| Crystal | Space group | System | Method | Remark | Result |
|---|---|---|---|---|---|
| Cl in an interstitial position at the interface of a C54-phase TiSi2(311) film with Si(111) | - | impurity sheet density 1.3×10¹⁴ cm⁻² | DFT (r2SCAN) | another sort of site lies lower; the contact is strongly strained; an idealized interface; this method failed its lab check | energy relative to the main interface site (as an interstitial, in the interior of Si) 1.76 eV; energy relative to the main interface site (in place of Si, in the second atomic layer of Si) -1.10 eV; energy relative to the main interface site (as an interstitial, in the interface) 0.00 eV; energy relative to the main interface site (as an interstitial, in the interior of C54-TiSi2) 3.16 eV; energy relative to the main interface site (in place of Si, in the interior of C54-TiSi2) 0.36 eV |
| kappa-Mo4PZr9 | - | - | DFT (r2SCAN) | - | states at the Fermi level 0.71 per eV per atom |
| Al2GeLa8 | C2/m | - | DFT (r2SCAN) | - | nearest neighbours (La–Ge) 3.05 Å; nearest neighbours (La–Al) 3.27 Å |
| EuNiSn3 | I4mm | biaxially strained by +1.6% in the (001) plane, cell otherwise fixed | DFT-PBEsol | - | calculated band gap 0.00 eV |
| CoS4Zr2 | Cm | - | DFT (r2SCAN) | - | formation energy -1.49 eV per atom |
| P2SSc3 | Immm | spin-orbit: if heavy | DFT (r2SCAN) | - | resistivity at 300 K of a square wire 8 nm wide in r2SCAN, with any correction for spin-orbit coupling 26.7 μΩ cm |
| Li4Ba2GeSi | Pmm2 | - | DFT (r2SCAN) | - | interband ε2 (3 eV) 13; interband ε2 (5 eV) 4.2 |
| CdN2Zr | I41/amd | - | DFT (r2SCAN) | - | volume 13.0 Å³ per atom |
| Ru5Ta6V | Cmmm | - | DFT (r2SCAN) | - | volume 15.6 Å³ per atom |
| bixbyite In2O3 | - | C dopant on an O site paired with a C dopant on an O site (CO–CO) | PBE0 | C_O–C_O(+8) is lower with its parts further apart; C_O–C_O(+8) may not be converged; the host may rearrange around C_O(+4); a level of C_O–C_O may be missing | binding energy (positive if they attract) (C_O(+4) + C_O(+4) → C_O–C_O(+8)) -4.24 eV |
| K2Pb2O3 | I213 | holes | r2SCAN with spin–orbit coupling | - | Seebeck coefficient at 600 K (doping 1e+18 per cm³) 443 μV/K; Seebeck coefficient at 600 K (doping 1e+19 per cm³) 251 μV/K; Seebeck coefficient at 600 K (doping 1e+20 per cm³) 97 μV/K |
| S2Te | R-3m | biaxially strained by -3% in the (0001) plane | PET-OMAD-S+D3(BJ) (machine-learned potential) | doubtful: it relaxed to a cell whose proportions differ from the given one's by over 8% | lowest optical phonon at the zone centre (negative if imaginary) 127.3 cm⁻¹ |